formula  symmetry  functional  calculated electronic band gap [eV]
In2GeO2N2  Imma  r2SCAN+rVV10  0.75